{"formula": "NaEuMo2O8", "sg": "P-3m1", "xc": "PBEsol with Hubbard-I f levels", "calculated band gap in the Hubbard-I approximation (zero or set by a 4f level) [eV]": 3.6}